With r²SCAN+U, we obtain for RbV(HPO3)2 (Cmc21, #36) a cell volume V of 632.6 Å³ and a number of formula units Z of 4.
Calculations on BaPtSn2Ge (I4mm, #107) with r²SCAN yield a cell volume V of 251.9 Å³ and a number of atoms in the cell of 10.